1. triclinic Ag8GeTe6 [No. 1]: r²SCAN+rVV10 energy above the ground-state hull 14 meV/atom, cohesive energy 3.02 eV atom⁻¹, density 7.37 g/cm^3, formation energy with SOC -0.055 eV atom⁻¹; vs lab value: Ag8GeTe6 (F-43m): formation enthalpy = -245 kJ/mol (298 K, EMF); Ag8GeTe6 (γ, cubic, F-43m): density = 7.304 g/cm³ (X-ray density)
2. orthorhombic SrAu2SnSe4 [No. 23], p-type carriers: r²SCAN + spin-orbit coupling (remark: The undoped crystal's own electrons and holes change the coefficient by 10 μV/K or more up to 10¹⁸ per cm³ at 900 K, and the second set's often at heavier doping and lower temperature too. Those values hang on the gap, and on giving electrons and holes the same relaxation time. r2SCAN usually makes a gap too narrow. HSE06 gives these bands a gap of 1.28 eV) thermoelectric power (TEP) at 300 K with doping of 1e+18 per cubic centimetre 456 μV K⁻¹, thermoelectric power (TEP) at 300 K with doping of 1e+19 per cubic centimetre 261 μV K⁻¹, thermoelectric power (TEP) at 300 K with doping of 1e+20 per cubic centimetre 93 μV K⁻¹, thermoelectric power (TEP) at 300 K with doping of 1e+21 per cubic centimetre 18 μV K⁻¹